{"formula": "Al7BN8", "sg": "Cm, #8", "case": "C at an interstitial site (C_i)", "xc": "r²SCAN with HSE06 band edges", "unpaired electrons (charge +4)": 0.00, "unpaired electrons (charge +2)": 0.00, "unpaired electrons (charge +1)": 1, "unpaired electrons (charge 0)": 0.00, "unpaired electrons (charge -1)": 1, "unpaired electrons (charge -2)": 0.00}
{"formula": "Sr3GeO5", "sg": "P4/ncc, #130", "case": "Ge interstitial (Ge_i)", "xc": "r²SCAN with HSE06 band edges", "remark": "further charges may be stable", "unpaired electrons (charge +4)": 0.00, "unpaired electrons (charge +2)": 0.00, "unpaired electrons (charge 0)": 0.00, "unpaired electrons (charge -1)": 1, "unpaired electrons (charge -2)": 0.00}
{"formula": "niobium dioxide (NbO2)", "sg": "P2_1/c, #14", "case": "O monovacancy (V_O), crystallographic site 4e, x/a = 0.12, y/b = 0.73, z/c = 0.4", "xc": "r²SCAN with HSE06 band edges", "remark": "further charges may be stable", "unpaired electrons (charge +1)": 1, "unpaired electrons (charge 0)": 0.00}
{"formula": "SrLa2O4", "sg": "Fd-3m", "case": "interstitial La", "xc": "r²SCAN with HSE06 band edges", "remark": "further charges may be stable", "unpaired electrons (charge +3)": 0.00, "unpaired electrons (charge +2)": 1}
{"formula": "BaSr4Au2O8", "sg": "I4/mmm, #139", "case": "O interstitial (O_i)", "xc": "r²SCAN with HSE06 band edges", "unpaired electrons (charge 0)": 0.00, "unpaired electrons (charge -1)": 1, "unpaired electrons (charge -2)": 0.00}
{"formula": "orthorhombic arsenic pentoxide", "case": "substitutional Ge on the As site (Ge_As), 4a (0.12, 0.65, 0.9)", "xc": "r²SCAN with HSE06 band edges", "unpaired electrons (charge +1)": 0.00, "unpaired electrons (charge 0)": 1, "unpaired electrons (charge -1)": 0.00}
{"formula": "C6H3N2SBr", "sg": "P-1, #2", "case": "substitutional O on the N site (O_N), Wyckoff position 2i (0.31, 0.73, 0.94)", "xc": "r²SCAN+rVV10 with HSE06 band edges", "remark": "further charges may be stable", "unpaired electrons (charge +1)": 0.00, "unpaired electrons (charge 0)": 1}
{"formula": "BaMgO2", "sg": "P4/nmm, #129", "case": "O monovacancy (V_O), 2a (0.75, 0.25, 0)", "xc": "r²SCAN with HSE06 band edges", "remark": "further charges may be stable", "unpaired electrons (charge +2)": 0.00, "unpaired electrons (charge +1)": 1, "unpaired electrons (charge 0)": 0.00}
{"formula": "Tm4O4(BO3)Cl", "sg": "P2_1/c, #14", "case": "substitutional S on the Cl site (S_Cl)", "xc": "r²SCAN with HSE06 band edges", "unpaired electrons (charge +3)": 0.00, "unpaired electrons (charge +1)": 0.00, "unpaired electrons (charge 0)": 1, "unpaired electrons (charge -1)": 0.00}
{"formula": "ZnGa2SiAs4", "sg": "I-42m", "case": "Ga vacancy", "xc": "r²SCAN with HSE06 band edges", "remark": "further charges may be stable", "unpaired electrons (charge +2)": 1, "unpaired electrons (charge +1)": 0.00, "unpaired electrons (charge -2)": 1, "unpaired electrons (charge -3)": 0.00}